Calculations on orthorhombic Cs₂CaSiO₄ in #31 (temperature: 300) with Boltzmann equation in r²SCAN yield an average relative linewidth ⟨Γ/ω⟩ at 300 K from the r2SCAN phonon Boltzmann equation of 8.1 %.